{"formula": "KAg2MnCl8", "sg": "P-1", "xc": "r²SCAN+U+rVV10", "E above hull [meV/atom]": 57, "mass density [g/cm^3]": 3.36}
{"formula": "Ag3InZrTe4", "sg": "P-43m", "xc": "r²SCAN+rVV10 shifted to the HSE06 gap", "refractive index n (λ → ∞)": 2.90, "high-frequency relative permittivity": 8.42, "index of refraction at 589 nm": 3.69, "photon energy at which the direct absorption coefficient reaches 1 μm⁻¹ [eV]": 1.95, "calculated offset of the absorption onset above the band gap [eV]": 0.02, "photon energy at which the direct absorption coefficient reaches 10 μm⁻¹ [eV]": 2.23}
{"formula": "Fr3AuPo", "sg": "P63/m", "xc": "r²SCAN+rVV10", "average atomic basin volume of francium from Bader analysis [Å³]": 48.4, "average atomic basin volume of gold from Bader analysis [Å³]": 38.1, "average atomic basin volume of polonium from Bader analysis [Å³]": 65.4}
{"formula": "I-Cu2WS4", "xc": "r²SCAN with spin–orbit coupling", "magnitude of the valence-band spin splitting [meV]": 0.00, "valence-band linear Rashba/Dresselhaus spin-splitting coefficient [eV Å]": 0.06, "SOC-induced conduction-band spin splitting [meV]": 35, "spin-splitting parameter α of the conduction band [eV Å]": 0.36}